formula	space group	method	result
trigonal Li1 Na1 Se2	P3m1, trigonal	PET-OMAD-S (machine-learned potential)	conventional cell volume (8 atoms) 175.0 Å³
monoclinic Ge1 Se1 Te1	P2_1/m, monoclinic	r2SCAN+rVV10	conventional cell volume (6 atoms) 161.8 Å³
MnO	P63/mmc	r2SCAN+U	conventional cell volume 50.80 Å³; number of atoms in the cell 4
rhombohedral Ba2 I1 K1 O6	R-3, rhombohedral	SevenNet-l3i5 (machine-learned potential)	conventional cell volume (hexagonal axes) 510.8 Å³; number of formula units Z 3
monoclinic Mn1 Se2 Te4 Zn5	Cm, monoclinic	MACE-MPA-0 (machine-learned potential)	conventional cell volume (Z = 2) 671.4 Å³; volume per atom 27.97 Å³
orthorhombic Cr1 Cu1 O4	Cmcm, orthorhombic	r2SCAN+rVV10	conventional cell volume (24 atoms) 273.4 Å³
tetragonal Ag1 Al1 Ti2	P4/mmm, tetragonal	EAM (force field)	conventional cell volume (4 atoms) 70.85 Å³
tetragonal Ni1 O4 Rb3	I-42m, tetragonal	r2SCAN	conventional cell volume 334.9 Å³; number of atoms in the cell 16; volume per atom 20.93 Å³
cubic Cd1 In3 Sb4	P-43m, cubic	r2SCAN	conventional cell volume (8 atoms) 278.8 Å³
beta-Sn	I4_1/amd, tetragonal	PBE	conventional cell volume 113.2 Å³; number of atoms in the cell 4
cubic Al3 In1 P4	P-43m, cubic	GFN1-xTB (tight binding)	conventional cell volume 181.1 Å³; number of formula units Z 1
orthorhombic Ca3 O1 Sb2	Cmcm, orthorhombic	r2SCAN+rVV10	conventional cell volume 601.0 Å³; number of formula units Z 4
A15 Mo3Al	Pm-3n	EAM (force field)	conventional cell volume 131.8 Å³; number of atoms in the cell 8
cubic Lu1 Pb1 Rh2	Fm-3m, cubic	PBEsol	conventional cell volume 284.0 Å³; number of formula units Z 4
tetragonal Pb1 Y1 Zr1	P4/nmm, tetragonal	HSE06	conventional cell volume 160.5 Å³; number of formula units Z 2
orthorhombic Ni5 Ru3	Cmmm, orthorhombic	r2SCAN	conventional cell volume 187.1 Å³; number of atoms in the cell 16
orthorhombic Cr1 Fe1 P2	Pmn2_1, orthorhombic	r2SCAN	conventional cell volume (8 atoms) 98.72 Å³
hcp Hf	-	r2SCAN	conventional cell volume (2 atoms) 44.52 Å³
tetragonal Co1 Rh5	P4/mmm, tetragonal	PET-OMat-S (machine-learned potential)	conventional cell volume 81.31 Å³; number of formula units Z 1
cubic Cu2 O1	Pn-3m, cubic	r2SCAN	conventional cell volume 76.68 Å³; number of formula units Z 2
monoclinic As1 B2 N1	C2/m, monoclinic	rVV10	conventional cell volume (16 atoms) 180.8 Å³
xenotime TmPO4	-	r2SCAN	conventional cell volume (24 atoms) 275.3 Å³
TaNbC2	Pmmn	r2SCAN	conventional cell volume (8 atoms) 89.62 Å³
TaVO5	P2/m	MACE-MPA-0 (machine-learned potential)	conventional cell volume (14 atoms) 167.4 Å³
Th7Co4Ge3Si6	P-6	r2SCAN	conventional cell volume (Z = 1) 412.4 Å³
monoclinic I2 Pb3 S2	C2/m, monoclinic	rev-vdW-DF2	conventional cell volume 483.1 Å³; number of atoms in the cell 14; volume per atom 34.51 Å³
tetragonal As1 B1 Cd2 F4	I-42d, tetragonal	r2SCAN+rVV10	conventional cell volume (Z = 4) 649.6 Å³; volume per atom 20.30 Å³
trigonal Mo6 N12 Ti1 Zn4	P312, trigonal	r2SCANh	conventional cell volume 230.0 Å³; number of atoms in the cell 23
orthorhombic Cl4 Cs1 Cu2 Tl1	I222, orthorhombic	PET-OMAD-S (machine-learned potential)	conventional cell volume 471.5 Å³; number of atoms in the cell 16; volume per atom 29.47 Å³
rhombohedral Ge13 Li3 Mg22 Ti1	R3, rhombohedral	r2SCAN	conventional cell volume (hexagonal axes, 117 atoms) 2472 Å³
cubic Ca2 Mg1 O6 W1	Fm-3m, cubic	MACE-MPA-0 (machine-learned potential)	conventional cell volume 492.9 Å³; number of atoms in the cell 40
cubic Al1 Ge1 Ni2	Fm-3m, cubic	PET-OMat-S (machine-learned potential)	conventional cell volume 195.9 Å³; number of atoms in the cell 16